PBEsol gives Ti2Rh [I4/mmm] a density of electronic states g(E) within roughly 0.2 eV on either side of the Fermi level of 0.467 states/eV per atom, an average Fermi velocity of 4.181 10⁵ m/s, a Voigt–Reuss–Hill shear modulus of 91.18 GPa, a Young's modulus (Voigt–Reuss–Hill average) of 233.4 GPa, a C<sub>11</sub> of 303.4 GPa and a C<sub>12</sub> of 118.9 GPa. r2SCAN gives the Mg-Sc-Cu compound MgScCu<sub>2</sub> [P6<sub>3</sub>/mmc, no. 194] a density of electronic states g(E) within roughly 0.2 eV on either side of the Fermi level of 0.673 states/eV per atom. LDA gives Os3Ge [P63/mmc] a density of electronic states g(E) within roughly 0.2 eV on either side of the Fermi level of 1.072 states/eV per atom. HISS predicts that full-Heusler Co<sub>2</sub>MnGa (+4.5% uniaxial strain along [111]) has a density of electronic states g(E) within roughly 0.2 eV on either side of the Fermi level of 0.228 states/eV per atom, a spin polarization around the Fermi energy of -0.48 % and a largest single-site spin moment (m<sub>max</sub>) of 4.251 μ_B. Experiment gives unstrained Co2MnGa (L21, Fm-3m) an ordered moment of 3 μB (for Mn). HISS gives the Hf-Pd-Ni-Al compound HfPdNiAl [F-43m, no. 216] a density of electronic states g(E) within roughly 0.2 eV on either side of the Fermi level of 0.467 states/eV per atom and an average Fermi velocity of 5.393 10⁵ m/s. OFR2 predicts that the Rh-Pt-Zn compound RhPt<sub>2</sub>Zn [Cmmm, no. 65] has a density of electronic states g(E) within roughly 0.2 eV on either side of the Fermi level of 0.758 states/eV per atom and an average Fermi velocity of 5.182 10⁵ m/s. PBEsol predicts that the (100) face of Pt-Cu-Ga compound Pt<sub>5</sub>Cu<sub>2</sub>Ga [Pbam, no. 55] (5.4 Å film) has a density of electronic states g(E) within roughly 0.2 eV on either side of the Fermi level of 0.990 states/eV per atom. optB88-vdW gives Bi2AsS [R-3m] a density of electronic states g(E) within roughly 0.2 eV on either side of the Fermi level of 0.560 states/eV per atom and an average Fermi velocity of 8.130 10⁵ m/s. HSE06 gives GaB2NSb2 [P3m1] a density of electronic states g(E) within roughly 0.2 eV on either side of the Fermi level of 0.059 states/eV per atom, a Voigt–Reuss–Hill shear modulus of 78.94 GPa, a Young's modulus (Voigt–Reuss–Hill average) of 191.4 GPa, a C<sub>11</sub> of 227.7 GPa, a C<sub>12</sub> of 58.28 GPa and a C<sub>13</sub> of 38.89 GPa. WC gives the calcium arsenide CaAs<sub>3</sub> [C2/m, no. 12] a density of electronic states g(E) within roughly 0.2 eV on either side of the Fermi level of 0.106 states/eV per atom. HSE06 predicts that the Ba-Ag-Cu compound Ba<sub>2</sub>AgCu<sub>2</sub> [R-3m, no. 166] (remark: doubtful) has a density of electronic states g(E) within roughly 0.2 eV on either side of the Fermi level of 0.550 states/eV per atom. AM05 gives TiNbCu2 [P4/mmm] a density of electronic states g(E) within roughly 0.2 eV on either side of the Fermi level of 0.902 states/eV per atom and an average Fermi velocity of 4.292 10⁵ m/s. TPSS gives the nickel platinum nitride Ni<sub>3</sub>PtN [Pm-3m, no. 221] a density of electronic states g(E) within roughly 0.2 eV on either side of the Fermi level of 1.366 states/eV per atom. HSE12s predicts that AlPt2Zn2Ga2 [R-3m] (on the lattice of MgPt2Zn2Ga2) has a density of electronic states g(E) within roughly 0.2 eV on either side of the Fermi level of 0.266 states/eV per atom. r2SCAN gives the Pt-Pd-Cd compound PtPd<sub>2</sub>Cd [P4/mmm, no. 123] (on the lattice of PtPd2In) a density of electronic states g(E) within roughly 0.2 eV on either side of the Fermi level of 0.872 states/eV per atom and an average Fermi velocity of 3.597 10⁵ m/s. WC gives the (100) face of Ti-Nb compound TiNb<sub>4</sub> [C2/m, no. 12] (20.2 Å film) a density of electronic states g(E) within roughly 0.2 eV on either side of the Fermi level of 1.429 states/eV per atom.